DFT results

r²SCAN gives Fe4ZrP2 in P42/mnm an energy above the convex hull of 0.0 meV/atom, an energy of cohesion of 5.06 eV atom⁻¹, a density of states at the Fermi level of 0.54 per eV per atom, a bare electronic specific heat coefficient γ of 8.96 mJ/(mol K²) and a density of 6.96 g/cm^3.

r²SCAN gives Ni4Co3 in I4/mmm an energy above the convex hull of 19 meV/atom, an energy of cohesion of 4.69 eV atom⁻¹, a density of states at the Fermi level of 0.88 per eV per atom, a bare electronic specific heat coefficient γ of 14.56 mJ/(mol K²) and a density of 9.22 g/cm^3.

r²SCAN gives Sn2NbZr3C2 in P3m1 an energy above the convex hull of 13 meV/atom, an energy of cohesion of 6.43 eV atom⁻¹, a density of states at the Fermi level of 0.47 per eV per atom, a bare electronic specific heat coefficient γ of 8.96 mJ/(mol K²), a density of 7.48 g/cm^3 and a formation enthalpy with spin-orbit coupling of -0.771 eV atom⁻¹.

r²SCAN gives Ga3FeSc2 in P-1 an energy above the convex hull of 38 meV/atom, an energy of cohesion of 4.05 eV atom⁻¹, a density of states at the Fermi level of 0.53 per eV per atom, a bare electronic specific heat coefficient γ of 7.50 mJ/(mol K²) and a density of 5.74 g/cm^3.

r²SCAN gives Ti6C4Sb in Cmcm an energy above the convex hull of 20 meV/atom, an energy of cohesion of 6.44 eV atom⁻¹, a density of states at the Fermi level of 0.28 per eV per atom, a bare electronic specific heat coefficient γ of 7.3 mJ/(mol K²), a density of 5.52 g/cm^3 and a formation enthalpy with spin-orbit coupling of -0.884 eV atom⁻¹.

r²SCAN predicts that Al6Mn2Zr3 in Pmmn has an energy above the convex hull of 58 meV/atom, an energy of cohesion of 4.56 eV atom⁻¹, a density of states at the Fermi level of 0.58 per eV per atom, a bare electronic specific heat coefficient γ of 15.1 mJ/(mol K²) and a density of 4.75 g/cm^3.

r²SCAN predicts that MoW2Nb in Fm-3m has an energy above the convex hull of 40 meV/atom, an energy of cohesion of 7.04 eV atom⁻¹, a density of states at the Fermi level of 0.43 per eV per atom, a bare electronic specific heat coefficient γ of 4.04 mJ/(mol K²), a density of 14.22 g/cm^3 and a formation enthalpy with spin-orbit coupling of -0.034 eV atom⁻¹.

r²SCAN gives PdLi6H8 in Fm-3m an energy above the convex hull of 61 meV/atom, an energy of cohesion of 2.51 eV atom⁻¹, a density of states at the Fermi level of 0.10 per eV per atom, a bare electronic specific heat coefficient γ of 3.5 mJ/(mol K²) and a density of 2.00 g/cm^3.